Computed values

Task: estimate the r2SCAN meta-GGA result for tetragonal SmBi$_{2}$O$_{4}$Cl in No. 123.
Answer: shear modulus 37.4 GPa, Young's modulus 96.2 GPa, Poisson ratio 0.29, density 8.07 g/cm³, hydrostatic bulk modulus 67.6 GPa and universal anisotropy index 2.3